First-principles data

Compound  Functional  Most negative segregation energy [eV]  Volume misfit of the solute atom [Å³]
Ge in Pt at 650 K  DFT-r2SCAN  -1.147  -0.633